DFT results

Formula  Symmetry  Functional  Remark  Result
vanadium monoxide  Cm  r2SCAN+U  -  unit-cell volume 763.0 Å³; number of atoms in the cell 76
NbCa₂N₃  C2/c  DFT (PBEsol)  -  unit-cell volume 737.2 Å³; number of atoms in the cell 48
LaAuGa2  Cmcm  DFT (PBEsol)  -  unit-cell volume 324.9 Å³; number of formula units Z 4
Mg4SiGe3N8  P1  DFT (PBE)  -  unit-cell volume (16 atoms) 198.4 Å³
Sn₃CdZnO₈  Cm  r2SCAN+D3(BJ)  -  unit-cell volume 335.2 Å³; number of atoms in the cell 26; volume per atom 12.89 Å³
antimony  Fm-3m  SevenNet-0 (machine-learned potential)  -  unit-cell volume (4 atoms) 110.2 Å³
NiPrP  P6₃/mmc  DFT (PBE)  -  unit-cell volume 224.3 Å³; number of atoms in the cell 12; volume per atom 18.69 Å³
HfTaP  Pnma  DFT (r2SCAN)  -  unit-cell volume 199.0 Å³; number of formula units Z 4
strontium stannate  R-3  MACE-MPA-0 (machine-learned potential)  -  unit-cell volume (hexagonal axes, 30 atoms) 457.3 Å³
Zn₂Au₂CaBa  P-3m1  hybrid DFT (HSE06)  -  unit-cell volume 151.8 Å³; number of formula units Z 1
Pb₅SeTe₄  C2/m  DFT (PBE)  -  unit-cell volume 685.7 Å³; number of formula units Z 2
FeCuI₄  I-4  MACE-MPA-0 (machine-learned potential)  not the ground state  unit-cell volume (12 atoms) 488.0 Å³
AgAu₂RhMg₄  R-3m  PET-OMat-S (machine-learned potential)  -  unit-cell volume (hexagonal axes, Z = 3) 414.0 Å³; volume per atom 17.25 Å³
ThPo  Pm-3m  DFT (r2SCAN)  -  unit-cell volume (2 atoms) 61.72 Å³; volume per atom 30.86 Å³
cadmium metastannate  R-3c  DFT (r2SCAN)  -  unit-cell volume (hexagonal axes, Z = 6) 371.8 Å³; volume per atom 12.39 Å³
Ga₃Co₂Ni  P4/mmm  PET-OMat-S (machine-learned potential)  -  unit-cell volume (Z = 1) 72.72 Å³; volume per atom 12.12 Å³